formula  space group  system  functional  remark  result
Ir2Cu3Al5  C2/m  Ag substituting for Cu (10-fold site), 1 in 12  HSE06  -  density of states N(E) averaged over approximately E$_F$ ± 0.4 eV 0.275 states/eV per atom
NbZrCN  P3m1  -  HISS  -  density of states N(E) averaged over approximately E$_F$ ± 0.4 eV 0.174 states/eV per atom
Ni$_3$CoZr$_4$  Pmm2  yttrium-for-zirconium substitution (Y$_{\mathrm{Zr}}$) (next to 4 Co and 3 Ni), substituted fraction x = 1/16  PBEsol  -  density of states N(E) averaged over approximately E$_F$ ± 0.4 eV 0.812 states/eV per atom
WNb$_2$TaSe$_8$  Pmm2  neutral selenium vacancy (V$_{\mathrm{Se}}$) (next to 1 Nb and 2 Ta), supercell of 24 atoms  r2SCAN+D3(BJ)  -  density of states N(E) averaged over approximately E$_F$ ± 0.4 eV 0.410 states/eV per atom
PtNbSi  Pnma  cobalt-for-platinum substitution (Co$_{\mathrm{Pt}}$), 12.5% Co doping  r2SCAN+SOC  -  density of states N(E) averaged over approximately E$_F$ ± 0.4 eV 0.523 states/eV per atom
IrCo$_2$Mn$_3$Si$_6$  C2/m  -  HSE12s  -  density of states N(E) averaged over approximately E$_F$ ± 0.4 eV 0.128 states/eV per atom
CuGeAsS  R3m  Ga substituting for Ge, 1 in 13  r2SCAN+SOC  -  density of states N(E) averaged over approximately E$_F$ ± 0.4 eV 0.148 states/eV per atom
InCuAgY  Imm2  -  PBEsol  -  density of states N(E) averaged over approximately E$_F$ ± 0.4 eV 0.366 states/eV per atom
GaNiIrLi  F$\bar{4}$3m  -  r2SCAN  -  density of states N(E) averaged over approximately E$_F$ ± 0.4 eV 0.333 states/eV per atom
B2 PdMn  -  silver-for-manganese substitution (Ag$_{\mathrm{Mn}}$), 12.5% Ag doping  v2-sregTM  not the ground state  density of states N(E) averaged over approximately E$_F$ ± 0.4 eV 0.470 states/eV per atom; spin polarisation near the Fermi level -35.24 %; total spin moment per cell 31.27 μ_B; maximum spin magnetic moment on a single atom 4.020 μ_B
Pt$_3$S$_8$  R$\bar{3}$  -  r2SCAN  -  density of states N(E) averaged over approximately E$_F$ ± 0.4 eV 0.451 states/eV per atom
GaOsO$_4$  P2$_1$/c  biaxially strained by +1% in the (100) plane  r2SCAN  -  density of states N(E) averaged over approximately E$_F$ ± 0.4 eV 0.532 states/eV per atom; elastic strain energy 2.656 meV/atom; direction-averaged in-plane stress σ$_{ip}$ (positive for tension) 4.255 GPa
Al$_2$Cu$_5$ZnCa$_4$  Amm2  -  PBEsol  -  density of states N(E) averaged over approximately E$_F$ ± 0.4 eV 0.483 states/eV per atom
GaFe$_6$Si  P4/mmm  osmium-for-iron substitution (Os$_{\mathrm{Fe}}$) (site 2 of 3), 8.33% Os doping  r2SCAN  -  density of states N(E) averaged over approximately E$_F$ ± 0.4 eV 0.728 states/eV per atom; spin polarisation near the Fermi level -39.37 %; total spin moment per cell 25.59 μ_B; maximum spin magnetic moment on a single atom 2.610 μ_B
Al$_2$GaCa$_2$  C2/m  tin-for-gallium substitution (Sn$_{\mathrm{Ga}}$), substituted fraction x = 1/6  LDA  -  density of states N(E) averaged over approximately E$_F$ ± 0.4 eV 0.477 states/eV per atom
Al$_5$Co$_2$Ti  I4/mmm  neutral cobalt-on-aluminum antisite (Co$_{\mathrm{Al}}$) (12-fold site), supercell of 32 atoms  PBEsol  -  density of states N(E) averaged over approximately E$_F$ ± 0.4 eV 0.615 states/eV per atom; spin polarisation near the Fermi level -5.48 %; total spin moment per cell 1.053 μ_B; maximum spin magnetic moment on a single atom 1.116 μ_B
Ba10LaEu  I4/mmm  -  r2SCAN  -  density of states N(E) averaged over approximately E$_F$ ± 0.4 eV 1.494 states/eV per atom; spin polarisation near the Fermi level 16.15 %; maximum spin magnetic moment on a single atom 7.269 μ_B
Ir$_4$Mg$_8$Sr  I4/mmm  neutral magnesium-on-iridium antisite (Mg$_{\mathrm{Ir}}$), supercell of 52 atoms  r2SCAN  -  density of states N(E) averaged over approximately E$_F$ ± 0.4 eV 0.563 states/eV per atom
BiAgSb$_2$Te$_4$  I4/mmm  -  HISS  -  density of states N(E) averaged over approximately E$_F$ ± 0.4 eV 0.374 states/eV per atom
IrUSi$_3$  I4mm  platinum-for-iridium substitution (Pt$_{\mathrm{Ir}}$), substituted fraction x = 1/5  PBEsol+SOC  doubtful  density of states N(E) averaged over approximately E$_F$ ± 0.4 eV 1.236 states/eV per atom; total spin moment per cell 7.827 μ_B; maximum spin magnetic moment on a single atom 1.502 μ_B; maximum absolute site-resolved orbital moment m$_{orb}$ 1.864 μ_B
MoNbS$_4$  R$\bar{3}$m  2:2 superlattice  rev-vdW-DF2  -  density of states N(E) averaged over approximately E$_F$ ± 0.4 eV 0.502 states/eV per atom
GaIr$_4$Y$_2$Ge$_3$  P$\bar{4}$m2  neutral gallium-on-yttrium antisite (Ga$_{\mathrm{Y}}$), supercell of 30 atoms  HSE06  -  density of states N(E) averaged over approximately E$_F$ ± 0.4 eV 0.340 states/eV per atom
SnNi$_2$  P6$_3$/mmc  iron-for-nickel substitution (Fe$_{\mathrm{Ni}}$) (11-fold site), substituted fraction x = 1/24  PBEsol  -  density of states N(E) averaged over approximately E$_F$ ± 0.4 eV 0.629 states/eV per atom; spin polarisation near the Fermi level -6.10 %; total spin moment per cell 1.88 μ_B; maximum spin magnetic moment on a single atom 1.714 μ_B
PbBa$_8$GeP$_2$  P4/mmm  2:2 superlattice  r2SCAN  -  density of states N(E) averaged over approximately E$_F$ ± 0.4 eV 0.529 states/eV per atom